Calculated properties

CuAu-type InGaP2; GFN1-xTB (tight binding); unit cell volume: 96.24 Å³; number of formula units Z: 1
fcc Ba; LDA; unit cell volume (4 atoms): 191.2 Å³; volume per atom: 47.80 Å³
beta-Mn-type Mo3Al2C; PBEsol; unit cell volume: 317.3 Å³; number of formula units Z: 4; volume per atom: 13.22 Å³
ScRu2CP (Cmcm, no. 63); PET-OMat-S (machine-learned potential); unit cell volume (20 atoms): 278.1 Å³
Y2MgGeO6 (R3, no. 146); r2SCAN; unit cell volume (hexagonal axes): 330.9 Å³; number of formula units Z: 3
Pb2ZrHfO6 (P4/mmm); MACE-MPA-0 (machine-learned potential); unit cell volume: 146.4 Å³; number of formula units Z: 1
HfTi2Mo2N5 (R-3m, no. 166); BEEF-vdW; unit cell volume (hexagonal axes): 309.6 Å³; number of atoms in the cell: 30
TiTaB3 (Cmcm, no. 63); PBE; unit cell volume: 194.2 Å³; number of formula units Z: 4
α-cristobalite GeO2 (P41212); HSE06; unit cell volume (Z = 4): 187.4 Å³
Mo2Re2S7Se (P3m1, no. 156); PBE+D3(BJ); unit cell volume: 207.4 Å³; number of formula units Z: 1; volume per atom: 17.28 Å³
Mg2AgAl (P63/mmc, no. 194); EAM (force field); unit cell volume (8 atoms): 167.9 Å³
CaRh2Si2 (I4/mmm, no. 139); r2SCAN+rVV10; unit cell volume (Z = 2): 164.6 Å³
WTiN2 (P3m1, no. 156); PBEsol; unit cell volume (Z = 2): 78.53 Å³
Mg3ZnO4 (Cmmm, no. 65); MACE-MPA-0 (machine-learned potential); unit cell volume: 156.1 Å³; number of atoms in the cell: 16; volume per atom: 9.759 Å³
SmBi2O4Br (P4/mmm); r2SCAN; unit cell volume (8 atoms): 142.7 Å³
ThFe2CSi (Cmcm, no. 63); MACE-MPA-0 (machine-learned potential); unit cell volume (Z = 4): 282.4 Å³